Computed values

According to r2SCAN with hybrid band edges, an a-Mg0.7Hf0.3O1.3/1L MoS2 gate stack (remark: a learned potential made the glass; this method failed its lab check) has an electron injection barrier of 3.022 eV and a hole injection barrier of 0.886 eV.